| Crystal | Space group | Case | Functional | Remark | Result |
|---|---|---|---|---|---|
| tetragonal LiAlSnS4 | I-4, no. 82 | - | DFT-r2SCAN | doubtful | hole mass (harmonic mean over directions) 1.737 m_e |
| rhombohedral Zn5Se3Te2 | R3m, no. 160 | - | DFT-r2SCAN | - | hole mass (harmonic mean over directions) 0.265 m_e |
| monoclinic CsKLi2ZrSe4 | P2, no. 3 | - | TASK | - | hole mass (harmonic mean over directions) 1.182 m_e |
| rhombohedral Al7As4Sb3 | R3, no. 146 | uniaxially strained by +1.6% along [0001] | mTASK | - | hole mass (harmonic mean over directions) 0.294 m_e |
| monoclinic InBiS3 | C2/m, no. 12 | - | HSE06+D3(BJ) | doubtful | hole mass (harmonic mean over directions) 0.787 m_e |
| monoclinic Ge6H22N2O6P2 | P21/c, no. 14 | - | vdW-DF-C09 | doubtful | hole mass (harmonic mean over directions) 3.640 m_e |
| monoclinic C6H7NO3 | P21/m, no. 11 | at p = 1.5 GPa | r2SCAN+D3(BJ) | doubtful | hole mass (harmonic mean over directions) 2.237 m_e |
| trigonal NaAlS2 | P-3m1, no. 164 | - | DFT-PBEsol | doubtful | hole mass (harmonic mean over directions) 0.760 m_e |
| orthorhombic Cs2K4I5Br | Amm2, no. 38 | under +1.8% shear between [001] and [010] | DFT-r2SCAN | - | hole mass (harmonic mean over directions) 1.278 m_e; energy relative to the unstrained cell 0.140 meV/atom; shear stress 0.053 GPa |
| 2H-YCuO2 | P63/mmc | +2.4% biaxial strain in the (10-10) plane, other dimensions held | DFT-r2SCAN | doubtful | hole mass (harmonic mean over directions) 4.305 m_e |
| cubic CaSiO3 perovskite | Pm-3m, no. 221 | (001) in-plane biaxial strain of -2.25%, no out-of-plane cell relaxation | AM05 | - | hole mass (harmonic mean over directions) 0.856 m_e; energy relative to the unstrained cell 16.63 meV/atom; mean in-plane stress, positive in tension -13.52 GPa |
| orthorhombic MgP2 | Pna21, no. 33 | - | DFT-PBEsol | - | hole mass (harmonic mean over directions) 0.789 m_e; shear modulus (Hill average) 21.39 GPa; Young's modulus (Hill average) 56.94 GPa; Poisson's ratio (Hill average) 0.331; longitudinal speed of sound in a polycrystal 6.371 km/s |
| monoclinic IrSbSe | P21/c, no. 14 | - | TM | - | hole mass (harmonic mean over directions) 0.332 m_e |
| Ba2TlNbO6 | R-3 | -0.8% uniaxial strain along [0001] | DFT-HSE06 | doubtful | hole mass (harmonic mean over directions) 0.682 m_e |
| Sc2CdS4 thiospinel | - | - | revTPSS | - | hole mass (harmonic mean over directions) 0.450 m_e |
| triclinic VSeSN3Cl2 | P-1, no. 2 | - | rev-vdW-DF2 | - | hole mass (harmonic mean over directions) 2.243 m_e |